Simulation summary

## Co4I3Br9 (R32)
r²SCAN results
net magnetic moment μ: 0.00 μB/atom